Calculated properties

Formula; Symmetry; Functional; r2SCAN+SOC band gap [eV]
Cs2PtAs2; Cmcm; r2SCAN with spin-orbit coupling; 1.43
half-Heusler ScPdBi; F-43m; r2SCAN with spin-orbit coupling; 0.17
Ra5SnSbI3; Cm; r2SCAN with spin-orbit coupling; 0.28
IrSbS; Pca21; r2SCAN with spin-orbit coupling; 1.24